[r2SCAN meta-GGA] trigonal lithium lanthanum arsenide (Li3LaAs2) in P-3m1: harmonic ρc_v(298 K) from r2SCAN = 1.92 MJ/(m³·K)